When a neutral Hf-on-Rh antisite in Hf2ZrRh in P4/mmm (32-atom cell) is calculated with r²SCAN, the mean radial shift ⟨Δr⟩ of the defect's first neighbours (negative if inward) is 0.087 Å and the greatest distance moved by any host atom is 0.104 Å.

When a neutral Pd-on-Fe antisite defect in MnFePd₃Ni₃ in #99 (32-atom cell) is calculated with r²SCAN, the mean radial shift ⟨Δr⟩ of the defect's first neighbours (negative if inward) is 0.051 Å and the greatest distance moved by any host atom is 0.128 Å.

We ran r²SCAN on a neutral Mn vacancy in Hf3MnIr2 in P4/mmm (24-atom cell) and found that its mean radial shift ⟨Δr⟩ of the defect's first neighbours (negative if inward) is -0.028 Å and its greatest distance moved by any host atom is 0.071 Å.

When a neutral Pd monovacancy in VPt₂Pd in #123 (32-atom cell) is calculated with r²SCAN, the mean radial shift ⟨Δr⟩ of the defect's first neighbours (negative if inward) is -0.075 Å and the greatest distance moved by any host atom is 0.080 Å.

We ran r²SCAN on a neutral Hf-on-Ti antisite in HfZr2TiN4 in P3m1 (32-atom cell) and found that its mean radial shift ⟨Δr⟩ of the defect's first neighbours (negative if inward) is 0.031 Å and its greatest distance moved by any host atom is 0.031 Å.

We ran r²SCAN on a neutral Cd monovacancy in CdO (cadmium monoxide) in #225 (32-atom cell) and found that its mean radial shift ⟨Δr⟩ of the defect's first neighbours (negative if inward) is 0.166 Å and its greatest distance moved by any host atom is 0.166 Å.

We ran r²SCAN on a neutral N vacancy (site 4 of 5) in Ga8N7P in Cm (32-atom cell) and found that its mean radial shift ⟨Δr⟩ of the defect's first neighbours (negative if inward) is 0.006 Å and its greatest distance moved by any host atom is 0.203 Å.

When a neutral Fe monovacancy in Mn₂FeSn in #216 (32-atom cell) is calculated with PBEsol (remark: doubtful), the mean radial shift ⟨Δr⟩ of the defect's first neighbours (negative if inward) is -0.078 Å and the greatest distance moved by any host atom is 0.116 Å.